Calculated properties

Compound  Symmetry  Method  Result
Co₃Nb₂Ta  Cm, No. 8  PET-OMat-S (machine-learned potential)  unit cell volume 346.0 Å³; number of atoms in the cell 24
Cd₂InN₄P  Pmn2₁, No. 31  MACE-MPA-0 (machine-learned potential)  unit cell volume (Z = 2) 223.0 Å³
Cu₂Se₄SiZn  Pmn2₁, No. 31  PET-OMAD-S (machine-learned potential)  unit cell volume (Z = 2) 331.7 Å³
BrPZn₂  P3m1, No. 156  DFT-LDA  unit cell volume 87.19 Å³; number of formula units Z 1
ordered Hf₀.₅Zr₀.₅O₂  P4/mmm, No. 123  GGA-PBEsol  unit cell volume (6 atoms) 64.15 Å³
Mg₂NiSc  Cmcm, No. 63  r²SCAN  unit cell volume 303.7 Å³; number of formula units Z 4
Ag₂EuSi₂  I4/mmm, No. 139  GGA-PBEsol  unit cell volume 186.5 Å³; number of formula units Z 2
CGeSi₆  R3, No. 146  PET-OMat-S (machine-learned potential)  unit cell volume (hexagonal axes) 388.8 Å³; number of formula units Z 3